First-principles data

[r²SCAN+D3(BJ)] monoclinic ordered MoS0.5Se1.5 (#12): volume = 20 Å^3/atom
[vdW-DF-C09] trigonal PtSe2TaTe2 (#164): volume = 24 Å^3/atom